Computed values

Experimentally, unstrained AlN (P63mc) has an electron mobility of 426 cm²/(V s). Calculations on wurtzite AlN (space group P63mc) (-2.25% uniaxial strain along [11-20]) with PBEsol on HSE06 bands+SOC yield an electron mobility at 300 K (mean over directions) of 807.8 cm²/(V s), an electron mobility at 300 K (along the stress) of 890.6 cm²/(V s) and an electron mobility at 300 K (across the stress, on average) of 766.3 cm²/(V s).
Calculations on InAlPSb (space group R3m) (+2% uniaxial strain along [11-20], other dimensions held) with MACE-MPA-0+D3(BJ) (machine-learned potential) (remark: without LO-TO splitting) yield a highest zone-center phonon of 418 cm-1.